Crystal; Symmetry; Theory; Result
hexagonal palladium niobium sulfide PdNb₃S₆; P6₃22; r²SCAN; "volume of the unit cell 363.4 Å³; number of formula units Z 2"
rhombohedral AlBAsSb; R3m; PET-OMat-S (machine-learned potential); cell volume V (hexagonal axes, 12 atoms) 240.4 Å³
triclinic LiPuO₂(PO₄); P-1; r²SCAN; "unit cell volume (Z = 2) 237.6 Å³; volume per atom 13.20 Å³"
monoclinic C₆H₈N₂Se₂; P2₁/c; r²SCAN+D4; "unit cell volume 411.4 Å³; number of atoms in the cell 36; volume per atom 11.43 Å³"
SbRh3; Pm-3m; HSE; "unit cell volume 59.45 Å³; number of atoms in the cell 4; volume per atom 14.86 Å³"
tetragonal nickel palladium silicide Ni₂PdSi₂; P4/mbm; SevenNet-0 (machine-learned potential); "cell volume V 122.7 Å³; number of atoms in the cell 10"
monoclinic La₄SbP₂S; P2/m; r²SCAN+SOC; "unit cell volume 233.3 Å³; number of atoms in the cell 8; volume per atom 29.16 Å³"
cubic potassium chloride KCl₂; Fm-3m; r²SCAN+D3(BJ); volume of the unit cell (12 atoms) 369.3 Å³